Crystal; Space group; Theory; Real part of the dielectric constant at a wavelength of 633 nm; Dielectric loss factor ε″ at 633 nm wavelength
tetragonal SnAuCu; I4/mmm; r2SCAN; -23; 18
monoclinic Pt4Pd2Nb; C2/m; r2SCAN; -2.3; 34
tetragonal Sn4Pt3RhBa2; P-4m2; r2SCAN; -7.3; 14
tetragonal Ru3Hf2Y; P4/mmm; r2SCAN; 1.2; 20
tetragonal Al6NiBa; P4/mmm; r2SCAN; 6.1; 18
hexagonal AuEuP; P6_3/mmc; r2SCAN; 13; 10
LaIn2Ga2; I4/mmm; r2SCAN; -1.9; 22
orthorhombic Pt4Nb; Imma; r2SCAN; 10; 40
Rh5Cu5B2; F-43m; r2SCAN; -5.9; 23
Y6Bi2Sb3Te; C2/m; r2SCAN+rVV10; 10; 11
monoclinic Au2Cu8Ni; C2/m; r2SCAN; -12; 13
orthorhombic ZnCuPt2Hf2; Ibam; r2SCAN; -0.35; 25
orthorhombic Ga7Ag5Sr; Imm2; r2SCAN; -18; 25
Eu3CdO; Pm-3m; r2SCAN+rVV10; 1.0; 10
monoclinic RhSc2Ge; P2_1/m; r2SCAN; 1.4; 18
YbZn11; I41/amd; r2SCAN; -8.9; 46
rhombohedral Y8CN3S4; R-3m; r2SCAN; 1.7; 2.3
tetragonal TiTbSi; P4/nmm; r2SCAN; 9.3; 18
monoclinic Au2Ag3Cu4; C2/m; r2SCAN; -12; 5.2
BaAg3Ga2; Cmcm; r2SCAN; -8.3; 16
YZrP2; P4/mmm; r2SCAN; 4.2; 7.7
tetragonal Ni2CoHf3; P4/mmm; r2SCAN; 2.3; 13
tetragonal InCu2Pd5; I4/mmm; r2SCAN; -9.5; 18
rhombohedral Sn4Zr6Y; R-3m; r2SCAN; 3.1; 16
Hf5ZrN5; C2/m; r2SCAN; -8.9; 17
Sc2GeAs; Cmcm; r2SCAN; 10; 12
cubic AlSc3N; Pm-3m; r2SCAN; 12; 26
orthorhombic SnPd2Sb; Pbcm; r2SCAN; -12; 15
hexagonal SnTiCu2; P6_3/mmc; r2SCAN; 7.3; 27
SrAcB12; Fm-3m; r2SCAN; 3.9; 0.68
orthorhombic ordered Hf0.5Ti0.5Ir; Cmcm; r2SCAN; 4.0; 23
orthorhombic In3Zn11; Immm; r2SCAN; -38; 15